First-principles data

We ran PET-OMat-S (machine-learned potential) on As1 Ga2 In3 P4 (space group No. 119) and found that its unit cell volume is 493.8 Å³ and its number of atoms in the cell is 20.
We ran rev-vdW-DF2 on Mo4 S6 Se1 Te1 (space group No. 1) and found that its unit cell volume is 230.8 Å³, its number of atoms in the cell is 12 and its volume per atom is 19.23 Å³.
We ran DFT-PBEsol on ScAgSe2 (space group P212121) and found that its unit cell volume is 341.5 Å³ and its number of atoms in the cell is 16.
We ran rev-vdW-DF2 on monoclinic WP2 and found that its unit cell volume (Z = 4) is 177.3 Å³.